* rhombohedral CrSn24Ge7Te32 (R3m, No. 160): r2SCAN+rVV10 unit cell volume (hexagonal axes) 5933 Å³, number of atoms in the cell 192
* Si3Ge (P-4m2): GFN1-xTB (tight binding) unit cell volume (4 atoms) 90.20 Å³, volume per atom 22.55 Å³